Calculated properties

Boltzmann equation in the hybrid HSE06 run on Ba2WO5 (Pnma), temperature: 300 finished: mean lattice thermal conductivity in HSE06 at 300 K = 1.33 W/(m K), lattice thermal conductivity in its worst direction at 300 K by the Boltzmann equation in HSE06 = 0.90 W/(m K), ratio of the best direction's lattice thermal conductivity to the worst's at 300 K by the Boltzmann equation in HSE06 = 2.34, mean width of the phonons, as a share of their frequency, in HSE06 at 300 K = 4.9 %, share of the lattice thermal conductivity that is tunnelling between modes at 300 K by the Boltzmann equation in HSE06 = 34.88 %